Calculated properties

When BiZr3Te in P21/m is calculated with r²SCAN, the magnetic moment per formula unit is 0.00 μB. When HfBeO3 in Pnma is calculated with HSE06, the net moment per formula unit is 0.00 μB. When BaB2C6 in P6/mmm is calculated with r²SCAN, the total spin moment is 0.00 μB/formula unit. We ran r²SCAN+rVV10 on PrKSe2 in R-3m (remark: 4f moments left out) and found that its magnetic moment per formula unit is 0.00 μB.